Q: What does HSE12 give for Eu₂Pd₂Ag in C2/c (remark: another spin order may be lower)?
A: The total spin moment is 14.25 μB/formula unit.

Q: What does r²SCAN+rVV10 give for YThPaAs₄ in I2₁2₁2₁?
A: The total spin moment is 0.00 μB/formula unit.

Task: estimate the r2SCAN result for MgGa₂S₄ in I4̄.
Answer: total spin moment 0.00 μB/formula unit

Q: What does LDA give for VScO3 in P63/mmc (remark: another spin order may be lower)?
A: The total spin moment is 2.0 μB/formula unit.

Q: What does r2SCAN give for anti-K2NiF4-type Ca₄P₂O?
A: The total spin moment is 0.00 μB/formula unit.

Task: estimate the r2SCAN result for Rb2CuPdCl5 in P4/mmm.
Answer: total spin moment 0.00 μB/formula unit

Task: estimate the vdW-DF-cx result for LiMgPdSn-type VFeCoSi.
Answer: total spin moment 1.94 μB/formula unit

Task: estimate the r2SCAN result for Na2La2Ti3O10 in I4/mmm.
Answer: total spin moment 0.00 μB/formula unit